Calculated properties

Within r2SCAN meta-GGA, LaNiCuIn$_5$ (space group #44) is found to have a volume-normalized absorption cross section of a small nanosphere in water (400–700 nm) of 12 μm²/μm³ and a volume-normalized absorption cross section of a small nanosphere in water (700–1350 nm) of 3.8 μm²/μm³.
Within r2SCAN meta-GGA, Ir4Sn3Ge (space group Pm) is found to have a volume-normalized absorption cross section of a small nanosphere in water (400–700 nm) of 17 μm²/μm³ and a volume-normalized absorption cross section of a small nanosphere in water (700–1350 nm) of 6.0 μm²/μm³.
B27 HfB was studied in r2SCAN meta-GGA, where its volume-normalized absorption cross section of a small nanosphere in water (400–700 nm) equals 14 μm²/μm³ and its volume-normalized absorption cross section of a small nanosphere in water (700–1350 nm) equals 8.4 μm²/μm³.
Ti2ZnGe3 (space group Amm2) was studied in r2SCAN meta-GGA, where its volume-normalized absorption cross section of a small nanosphere in water (400–700 nm) equals 10 μm²/μm³ and its volume-normalized absorption cross section of a small nanosphere in water (700–1350 nm) equals 4.8 μm²/μm³.
Within r2SCAN+rVV10, La$_5$BiSe$_4$ (space group #71) is found to have a volume-normalized absorption cross section of a small nanosphere in water (400–700 nm) of 18 μm²/μm³ and a volume-normalized absorption cross section of a small nanosphere in water (700–1350 nm) of 23 μm²/μm³.
Within r2SCAN meta-GGA, Ta$_2$Pt$_9$In (space group #123) is found to have a volume-normalized absorption cross section of a small nanosphere in water (400–700 nm) of 7.1 μm²/μm³ and a volume-normalized absorption cross section of a small nanosphere in water (700–1350 nm) of 2.8 μm²/μm³.
Within r2SCAN meta-GGA, Ca4MgAu (space group C2/c) is found to have a volume-normalized absorption cross section of a small nanosphere in water (400–700 nm) of 62 μm²/μm³ and a volume-normalized absorption cross section of a small nanosphere in water (700–1350 nm) of 4.2 μm²/μm³.
SrCaAu (space group #62) was studied in r2SCAN meta-GGA, where its volume-normalized absorption cross section of a small nanosphere in water (400–700 nm) equals 53 μm²/μm³ and its volume-normalized absorption cross section of a small nanosphere in water (700–1350 nm) equals 6.4 μm²/μm³.